## cesium potassium tin iodide (CsKSnI₆) (#143)
r2SCAN+rVV10 results
density: 4.45 g/cm³
energy above competing phases: 51 meV/atom
cohesive energy: 2.50 eV/atom

## MnBrCl (#10)
r2SCAN+rVV10 results
exfoliation energy: 12.4 meV/Å²